DFT results

crystal & space group & method & relaxation-time-normalized electrical conductivity of the undoped crystal along its most conductive axis at 300 K [×10¹⁸ per Ω m s] & relaxation-time-normalized electrical conductivity of the undoped crystal along its most conductive axis at 600 K [×10¹⁸ per Ω m s] & relaxation-time-normalized electrical conductivity of the undoped crystal along its most conductive axis at 900 K [×10¹⁸ per Ω m s] & undoped electrical conductivity over relaxation time along the second principal axis at 300 K [×10¹⁸ per Ω m s] & undoped electrical conductivity over relaxation time along the second principal axis at 600 K [×10¹⁸ per Ω m s] & undoped electrical conductivity over relaxation time along the second principal axis at 900 K [×10¹⁸ per Ω m s] \\
\hline
Bi3AsSe3 & P21/m & HSE06 with spin–orbit coupling & 1.1 & 5.6 & 12 & 0.35 & 2.1 & 5.8 \\